First-principles data

SevenNet-0 (machine-learned potential) run on SrTeF6 in C2/m finished: volume of the unit cell = 341.0 Å³, number of formula units Z = 2
MACE-MPA-0 (machine-learned potential) run on CaSSe4 in #63 finished: volume of the unit cell = 739.5 Å³, number of atoms in the cell = 24, volume per atom = 30.81 Å³
LDA run on HMnO2 in #14 finished: volume of the unit cell = 109.6 Å³, number of atoms in the cell = 16
Stillinger-Weber (force field) run on Hg5Se3Te2 in #160 finished: volume of the unit cell (hexagonal axes) = 908.5 Å³, number of formula units Z = 3
GFN1-xTB (tight binding) run on ε-Ti2N finished: volume of the unit cell (Z = 2) = 73.87 Å³, volume per atom = 12.31 Å³
r²SCAN run on CoZr3 in #63 finished: volume of the unit cell (Z = 4) = 318.9 Å³, volume per atom = 19.93 Å³
r²SCAN run on GaAl2As2Sb in P3m1 finished: volume of the unit cell = 149.7 Å³, number of atoms in the cell = 6, volume per atom = 24.95 Å³
r²SCAN run on HfCd2O4 in #12 finished: volume of the unit cell = 189.5 Å³, number of formula units Z = 2, volume per atom = 13.54 Å³
PBEsol run on Co4PtCu3O8 in #166 finished: volume of the unit cell (hexagonal axes, 48 atoms) = 468.7 Å³
PET-OMat-S (machine-learned potential) run on Ni8Cu in I4/mmm finished: volume of the unit cell (18 atoms) = 195.5 Å³, volume per atom = 10.86 Å³
AM05 run on SnAu2Sb in #187 finished: volume of the unit cell (Z = 1) = 91.33 Å³
PET-OMat-S+D3(BJ) (machine-learned potential) run on Pb2ZrS5Se in #156 finished: volume of the unit cell (9 atoms) = 212.7 Å³
r²SCAN run on Y2O3 in #194 finished: volume of the unit cell = 152.4 Å³, number of formula units Z = 2, volume per atom = 15.24 Å³
PBEsol run on RbCa4P2As in P4/mmm finished: volume of the unit cell (Z = 1) = 265.5 Å³
PET-OMAD-S (machine-learned potential) run on HgS in #152 finished: volume of the unit cell = 122.3 Å³, number of formula units Z = 3, volume per atom = 20.39 Å³
SevenNet-l3i5 (machine-learned potential) run on Cu8PdMg3 in #115 finished: volume of the unit cell (Z = 1) = 167.5 Å³